Compound & Space group & Functional & Result \\
\hline
CuGa2AsTe2 & I-4m2 & HSE06+SOC & thermoelectric power of the undoped crystal at 600 K -419 uV/K; thermoelectric power of the undoped crystal at 900 K -292 uV/K \\
Y2AgP2O & C2/m & HSE06+SOC & S (undoped, highest-σ direction, 300 K) -417 uV/K; S (undoped, highest-σ direction, 600 K) -209 uV/K; S (undoped, highest-σ direction, 900 K) -151 uV/K; Seebeck coefficient α without doping (second most conductive axis, T = 300 K) -121 uV/K; Seebeck coefficient α without doping (second most conductive axis, T = 600 K) -12 uV/K; Seebeck coefficient α without doping (second most conductive axis, T = 900 K) 20 uV/K \\